Calculated properties

Compound, Space group, Method, Remark, Result
monoclinic In7Ga3Sn2, #10, DFT (r2SCAN), elastically unstable, elastic constant (C44) -0.7 GPa; elastic constant (C55) 6.2 GPa; elastic constant (C66) 8.5 GPa; elastic constant (C15) 0.0 GPa; elastic constant (C25) 3.2 GPa; elastic constant (C35) -1.5 GPa
monoclinic FeCo2, #12, DFT (r2SCAN), -, elastic constant (C44) 148 GPa; elastic constant (C55) 128 GPa; elastic constant (C66) 82.8 GPa; elastic constant (C15) 14.0 GPa; elastic constant (C25) 27.9 GPa; elastic constant (C35) -36.0 GPa
rhodonite (manganese(II) metasilicate), -, r2SCAN+U, -, elastic constant (C24) 1.9 GPa; elastic constant (C25) -9.6 GPa; elastic constant (C26) 2.5 GPa; elastic constant (C34) 15.6 GPa; elastic constant (C35) 11.6 GPa; elastic constant (C36) -0.4 GPa
C12H14CdCl2N2, P21/c, r2SCAN+rVV10, -, elastic constant (C44) 7.6 GPa; elastic constant (C55) 7.1 GPa; elastic constant (C66) 4.6 GPa; elastic constant (C15) 0.5 GPa; elastic constant (C25) 2.7 GPa; elastic constant (C35) 3.8 GPa
monoclinic Ba8GaGe2, #12, DFT (r2SCAN), -, elastic constant (C44) 11.7 GPa; elastic constant (C55) 8.3 GPa; elastic constant (C66) 14.0 GPa; elastic constant (C15) -2.1 GPa; elastic constant (C25) -2.3 GPa; elastic constant (C35) -0.3 GPa
cubic Rb2LiFeF6, #225, r2SCAN+U, -, elastic constant (C11) 62.7 GPa; elastic constant (C12) 43.3 GPa; elastic constant (C44) 39.1 GPa
monoclinic BaZnMn2F8, #10, r2SCAN+U, -, elastic constant (C11) 51.6 GPa; elastic constant (C12) 47.9 GPa; elastic constant (C13) 42.3 GPa; elastic constant (C22) 129 GPa; elastic constant (C23) 41.5 GPa; elastic constant (C33) 85.3 GPa
hexagonal Y3Mg3RhCuAu, #174, DFT (r2SCAN), -, elastic constant (C11) 98.3 GPa; elastic constant (C12) 50.9 GPa; elastic constant (C13) 66.2 GPa; elastic constant (C33) 94.4 GPa; elastic constant (C44) 32.7 GPa